Within r²SCAN, monoclinic Sr3Be2O5 [#14] is found to have an electric field gradient Vzz at Be of 1.22 ×10²¹ V/m², an EFG asymmetry parameter η at the Be site of 0.23, a magnitude of the Be quadrupole coupling constant of 1.56 MHz and a maximum beryllium nuclear quadrupole resonance (NQR) frequency of 0.786 MHz. Within r2SCAN+rVV10, monoclinic Ga2Te2Se [#9] is found to have an electric field gradient Vzz at Se of -19.4 ×10²¹ V/m² and an EFG asymmetry parameter η at the Se site of 0.25. tetragonal Ti2Rh9Zn [#123] was studied in r²SCAN, where its electric field gradient Vzz at Ti equals -0.27 ×10²¹ V/m², its EFG asymmetry parameter η at the Ti site equals 0.00, its magnitude of the Ti quadrupole coupling constant equals 1.61 MHz, its maximum titanium nuclear quadrupole resonance (NQR) frequency equals 0.345 MHz, its electric field gradient Vzz at Zn equals 0.93 ×10²¹ V/m² and its EFG asymmetry parameter η at the Zn site equals 0.00. cubic K2UZrO6 [#225] was studied in r²SCAN, where its electric field gradient Vzz at K equals 0.00 ×10²¹ V/m², its electric field gradient Vzz at U equals 0.00 ×10²¹ V/m², its electric field gradient Vzz at Zr equals 0.00 ×10²¹ V/m², its electric field gradient Vzz at O equals 1.65 ×10²¹ V/m², its EFG asymmetry parameter η at the O site equals 0.00 and its magnitude of the O quadrupole coupling constant equals 1.02 MHz. Within r²SCAN, La3Co2Ni7 [R-3m] is found to have an electric field gradient Vzz at Co of -1.06 ×10²¹ V/m², an EFG asymmetry parameter η at the Co site of 0.00, a magnitude of the Co quadrupole coupling constant of 10.8 MHz and a maximum cobalt nuclear quadrupole resonance (NQR) frequency of 2.32 MHz. Within r²SCAN, tetragonal Hf2MoCo [#123] is found to have an electric field gradient Vzz at Hf of 4.85 ×10²¹ V/m², an EFG asymmetry parameter η at the Hf site of 0.00, a magnitude of the Hf quadrupole coupling constant of 395 MHz, a maximum hafnium nuclear quadrupole resonance (NQR) frequency of 84.6 MHz, an electric field gradient Vzz at Mo of 5.83 ×10²¹ V/m² and an EFG asymmetry parameter η at the Mo site of 0.00. Within r2SCAN+rVV10, cubic Ag3TaS4 [#215] is found to have an electric field gradient Vzz at Ag of -4.66 ×10²¹ V/m², an EFG asymmetry parameter η at the Ag site of 0.00, an electric field gradient Vzz at Ta of 0.00 ×10²¹ V/m², an electric field gradient Vzz at S of -2.94 ×10²¹ V/m², an EFG asymmetry parameter η at the S site of 0.00 and a magnitude of the S quadrupole coupling constant of 4.93 MHz. Within r2SCAN+rVV10, monoclinic SrAu2BiSb [#11] is found to have an electric field gradient Vzz at Sr of 0.51 ×10²¹ V/m², an EFG asymmetry parameter η at the Sr site of 0.43, a magnitude of the Sr quadrupole coupling constant of 3.74 MHz, a maximum strontium nuclear quadrupole resonance (NQR) frequency of 0.614 MHz, an electric field gradient Vzz at Bi of -40.6 ×10²¹ V/m² and an EFG asymmetry parameter η at the Bi site of 0.22.